First-principles data

- BeMg2SeTe2 (No. 44), +2.4% biaxial strain in the (010) plane: HSE06 hybrid DFT longest distance from Te to its first shell of neighbours 2.443 Å, strain normal to the (010) plane -1.586 %